formula & symmetry & theory & result \\
\hline
Co2Pt & Cmcm & r2SCAN & ρ_calc 13.87 g/cm³; cohesion energy 5.12 eV/atom; N(EF) 0.702 per eV per atom \\
calcium scandium titanium oxide (Ca3Sc2Ti3O12) & Ia-3d & r2SCAN & ρ_calc 3.57 g/cm³; cohesion energy 6.67 eV/atom \\
manganese arsenide (Mn2As) & P4/nmm & r2SCAN & ρ_calc 6.52 g/cm³; cohesion energy 3.47 eV/atom; N(EF) 0.42 per eV per atom \\
cadmium zinc bromide (Cd2ZnBr6) & Cm & r²SCAN+rVV10 & ρ_calc 5.02 g/cm³; cohesion energy 2.46 eV/atom \\
cesium thallium calcium chloride (Cs6Tl4Ca5Cl20) & P1 & r²SCAN+rVV10 & ρ_calc 3.56 g/cm³; cohesion energy 3.76 eV/atom \\
Na3SrW4O7N5 & P1 & r2SCAN & ρ_calc 7.44 g/cm³; energy relative to the most stable decomposition products 47 meV/atom; cohesion energy 5.72 eV/atom \\
rubidium thallium sulfide (Rb2Tl8S5) & C2 & r²SCAN+rVV10 & ρ_calc 7.26 g/cm³; energy relative to the most stable decomposition products 40 meV/atom; cohesion energy 2.96 eV/atom \\
palladium copper hydride (PdCu2H2) & P-3m1 & r2SCAN & ρ_calc 8.85 g/cm³; energy relative to the most stable decomposition products 150 meV/atom; N(EF) 0.22 per eV per atom \\
NbCu intermetallic & I41/amd & PBEsol & ρ_calc 8.869 g/cm³; average nearest-neighbour interatomic distance 2.671 Å; a 3.777 Å; cell length c 8.214 Å; mean distance d_avg of the 12 nearest atoms from the Cu site 2.750 Å \\
cesium cadmium iodide (CsCdI3) & Pnma & r²SCAN+rVV10 & ρ_calc 5.08 g/cm³; energy relative to the most stable decomposition products 27 meV/atom; cohesion energy 2.43 eV/atom \\
magnesium iron tungsten oxide (Mg2FeWO6) & P1 & r²SCAN+U & ρ_calc 6.00 g/cm³; energy relative to the most stable decomposition products 92 meV/atom \\
layered LiMoO2 & R-3m & r2SCAN & ρ_calc 6.30 g/cm³; cohesion energy 5.23 eV/atom; N(EF) 0.23 per eV per atom \\
cesium yttrium telluride (CsYTe2) & P63/mmc & r²SCAN+rVV10 & ρ_calc 5.11 g/cm³; energy relative to the most stable decomposition products -89 meV/atom; cohesion energy 4.21 eV/atom \\
potassium osmium oxide (KOs2O6) & P4/mmm & PBE & ρ_calc 7.56 g/cm³; energy relative to the most stable decomposition products 91 meV/atom; cohesion energy 5.18 eV/atom; N(EF) 0.47 per eV per atom \\
strontium manganese titanium oxide (Sr2MnTiO6) & P4/mmm & r²SCAN+U & ρ_calc 5.42 g/cm³; energy relative to the most stable decomposition products 21 meV/atom \\
KV(SO4)2 & R-3 & r²SCAN+U & ρ_calc 2.97 g/cm³; energy relative to the most stable decomposition products -40 meV/atom \\